Computed values

compound, space group, method, result
TiAgCo2, P-6m2, SevenNet-0 (machine-learned potential), volume of the unit cell 56.00 Å³; number of formula units Z 1; volume per atom 14.00 Å³
Sc3InSe3S3, R3, MACE-MPA-0 (machine-learned potential), "volume of the unit cell (hexagonal axes, 30 atoms) 697.0 Å³; volume per atom 23.23 Å³"